Computed values

Formula	Space group	System	Functional	Longitudinal speed of sound in a polycrystal [km/s]	Transverse speed of sound in a polycrystal [km/s]	Elastic Debye temperature [K]
scandium antimonide (ScSb)	P6_3/mmc, No. 194	starting from the NiAs-type structure	vdW-DF2	4.620	2.719	294.7
MgCuP	P63mc	-	DFT (PBEsol)	5.894	3.139	426.6